Simulation summary

Formula & Symmetry & Case & Method & Remark & Result \\
\hline
cubic La$_2$Pt$_2$O$_7$ & No. 227 & (111) facet & r²SCAN & may be polar & surface energy 1.31 J/m² \\
triclinic Os$_2$NBr$_8$ & No. 2 & - & r2SCAN+rVV10 & - & formation energy -0.20 eV per atom \\